r2SCAN meta-GGA predicts that PtSi2 (Pnnm) has a modulus of rigidity of 79.6 GPa, a modulus of elasticity of 205 GPa, a Poisson ratio (ν) of 0.29, a ρ_calc of 8.70 g cm⁻³, a bulk modulus (K) of 154 GPa and a universal anisotropy index (5G_V/GR + KV/KR − 6) of 1.2. r2SCAN meta-GGA predicts that Sc5Se4S (I4/m) has a modulus of rigidity of 49 GPa and a modulus of elasticity of 123 GPa. r2SCAN meta-GGA predicts that Y5Co4 (C2/m) has a modulus of rigidity of 19.8 GPa, a modulus of elasticity of 53.5 GPa, a Poisson ratio (ν) of 0.35, a ρ_calc of 5.73 g cm⁻³, a bulk modulus (K) of 57.6 GPa and a universal anisotropy index (5G_V/GR + KV/KR − 6) of 3.8. r2SCAN+rVV10 predicts that LiBeAs (P4/nmm) has a modulus of rigidity of 39 GPa and a modulus of elasticity of 95 GPa. r2SCAN+rVV10 gives rocksalt europium selenide (Fm-3m) a modulus of rigidity of 35.6 GPa, a modulus of elasticity of 86.2 GPa, a Poisson ratio (ν) of 0.21, a ρ_calc of 6.83 g cm⁻³, a bulk modulus (K) of 49.5 GPa and a universal anisotropy index (5G_V/GR + KV/KR − 6) of 1.1. In experiments on it, the density is 6.455 g/cm³ (cubic) and the bulk modulus is 53 GPa (cubic). r2SCAN meta-GGA predicts that Ni3Rh (I4/mmm) has a modulus of rigidity of 103 GPa, a modulus of elasticity of 269 GPa, a Poisson ratio (ν) of 0.30, a ρ_calc of 10.1 g cm⁻³, a bulk modulus (K) of 225 GPa and a universal anisotropy index (5G_V/GR + KV/KR − 6) of 0.76. r2SCAN meta-GGA gives Zr6SnBi2 (P-62m) a modulus of rigidity of 44.5 GPa, a modulus of elasticity of 117 GPa, a Poisson ratio (ν) of 0.32, a ρ_calc of 8.43 g cm⁻³, a bulk modulus (K) of 107 GPa and a universal anisotropy index (5G_V/GR + KV/KR − 6) of 0.09. r2SCAN meta-GGA predicts that V4AlSnC2 (P-6m2) has a modulus of rigidity of 116 GPa, a modulus of elasticity of 286 GPa, a Poisson ratio (ν) of 0.23, a ρ_calc of 6.16 g cm⁻³, a bulk modulus (K) of 178 GPa and a universal anisotropy index (5G_V/GR + KV/KR − 6) of 0.05. r2SCAN meta-GGA gives cubic trivanadium silicide a modulus of rigidity of 86 GPa. r2SCAN+U predicts that brownmillerite-type Sr2FeScO5 has a modulus of rigidity of 60 GPa and a modulus of elasticity of 154 GPa. r2SCAN meta-GGA gives Mg3Ag2In (P4/mmm) a modulus of rigidity of 20.0 GPa, a modulus of elasticity of 53.9 GPa, a Poisson ratio (ν) of 0.35, a ρ_calc of 5.72 g cm⁻³, a bulk modulus (K) of 58.6 GPa and a universal anisotropy index (5G_V/GR + KV/KR − 6) of 4.2. r2SCAN meta-GGA gives Ca2Zn6Sn (P-3m1) a modulus of rigidity of 18.4 GPa, a modulus of elasticity of 49.9 GPa, a Poisson ratio (ν) of 0.36, a ρ_calc of 5.62 g cm⁻³, a bulk modulus (K) of 58.9 GPa and a universal anisotropy index (5G_V/GR + KV/KR − 6) of 4.4.